{"formula": "Ir2Mo2Si3Ge", "sg": "P4mm", "xc": "r²SCAN", "unit cell volume [Å³]": 110.1, "number of formula units Z": 1}
{"formula": "ordered Cs0.5K0.5InPb", "sg": "#99", "xc": "SevenNet-0 (machine-learned potential)", "unit cell volume [Å³]": 239.9, "number of atoms in the cell": 6}